{"formula": "(N2O4)(Cl2)", "sg": "P21/c", "xc": "r2SCAN+D4", "unit cell volume (16 atoms) [Å³]": 286.2}
{"formula": "In2AlN3", "sg": "I-4m2, tetragonal", "xc": "vdW-DF-cx", "unit cell volume (12 atoms) [Å³]": 167.3, "volume per atom [Å³]": 13.94}